compound, symmetry, theory, remark, formation energy per atom [eV per atom], lab value
Y5Pt, C2/m, r²SCAN, -, -0.4, -
monoclinic AuKO2, P21/c, r²SCAN, -, -0.8, -
KHgH3, Pm-3m, LDA, -, -0.2, -
monoclinic Zn2AgSr8, C2/m, r²SCAN, -, -0.1, -
La2Co2Si2C, C2/m, r²SCAN, -, -0.6, -
Mg14CuAl, P-6m2, r²SCAN, -, 0.0, -
tetragonal InCsCl3, I4/m, revPBE+D3, -, -1.6, -
orthorhombic Ga3BP3Sb, Amm2, AM05, -, -0.2, -
rhombohedral Pd2V2C, R-3m, HSE06, doubtful: it includes the strain energy of another functional's geometry, -0.5, -
orthorhombic Au3Ni5, Cmmm, SevenNet-0 (machine-learned potential), -, 0.1, -
Ba2HgIn3, Cm, r²SCAN, -, -0.6, -
tetragonal Al4Au3PdCa2, P-4m2, r²SCAN, -, -0.7, -
monoclinic ordered Sn0.5Ge0.5S1.5Se0.25Te0.25, Cm, LDA, doubtful: it includes the strain energy of another functional's geometry, -0.4, -
tetragonal Pd7MnGe2, I4/mmm, r²SCAN, -, -0.5, -
trigonal Sb2AlAs3, P-3m1, WC, -, 0.0, -
rhombohedral Ac3LaK4Te8, R-3m, r2SCAN+rVV10, -, -1.8, -
monoclinic In2HgCu2S5, Cm, PBEsol, -, -0.4, -
tetragonal AlRu2As, P4/mmm, r²SCAN, -, -0.4, -
cubic Mg3Sb, Pm-3m, r²SCAN, -, -0.2, -
orthorhombic In4CuIrBa2, Amm2, PBEsol, -, -0.3, -
Ti3NbIn2, P4/mmm, r²SCAN, -, -0.2, -
SrPt2ZnAl, I-4m2, r²SCAN, -, -0.9, -
tetragonal AgNbTa, P4/nmm, PBEsol, -, 0.1, -
A15 Mo3Al, Pm-3n, revPBE, -, -0.2, -
tetragonal IrNa3B, P4/nmm, r²SCAN, -, -0.2, -
orthorhombic Tc4Mn2CuCaO12, Immm, r2SCAN+U, -, -1.9, -
hexagonal CdNi6Mn, P-6m2, PET-OMat-S (machine-learned potential), -, 0.0, -
chalcopyrite InCuTe2, -, rVV10, -, -0.2, formation enthalpy = -107.1 kJ/mol
CoRuAlSi, Pmmm, r²SCAN, -, -0.6, -
orthorhombic SnGa3Mg3, Cmmm, r²SCAN, -, -0.1, -
ScMg4Ga5, P4/mmm, r²SCAN, -, -0.2, -
rhombohedral Ni5MgSc, R-3m, r²SCAN, -, -0.3, -